First-principles data

At the HSE06 level, SnZrI5Cl (space group P1) shows a mean electron mass of 0.49 electron masses.
At the r2SCAN+U shifted to the HSE06 gap level, PbNiTeO6 (space group P-31c) shows a refractive index at 589 nm (across c) of 2.21 and a refractive index at 589 nm (along c) of 2.12.
According to r²SCAN, NaLuS2 (space group R-3m) has a rms displacement at 298 K (Na, c) of 0.118 Å, a rms displacement at 298 K (Na, perpendicular to c) of 0.130 Å, a rms displacement at 298 K (Lu, c) of 0.093 Å, a rms displacement at 298 K (Lu, perpendicular to c) of 0.077 Å, a rms displacement at 298 K (S, c) of 0.089 Å and a rms displacement at 298 K (S, perpendicular to c) of 0.084 Å.
According to r²SCAN, perovskite KMgF3 (space group Pm-3m) (on the r2SCAN+D4 structure) (remark: of the electrons alone, at long wavelengths) has a refractive index of 1.42 and a birefringence of 0.000. Measurements on it find a refractive index of 1.404 (at 632.8 nm).
According to r2SCAN+rVV10, GaAlTe2 (space group P-6m2) (at 600 K) has a frequency below which heat is carried (50%) of 50 cm-1 and a frequency below which heat is carried (90%) of 83 cm-1.
According to r²SCAN, NaPd6Si4 (space group P-6m2) has a calculated band gap of 0.0 eV.
At the r²SCAN level, a neutral palladium vacancy defect (next to 4 Co and 8 Pd) in MnCoPd6 (space group P4/mmm) (32-atom cell) shows a density of states within about 0.4 eV of the Fermi level of 0.776 states/eV per atom, a spin polarisation near the Fermi level of -34.07 %, a net spin moment of the cell of 32.09 μB and a largest spin moment on one atom of 4.271 μB.
According to r²SCAN, a (001) slab of Rh2B (space group Pnnm) (7.9 Å film) has a surface energy of 2.7 J/m².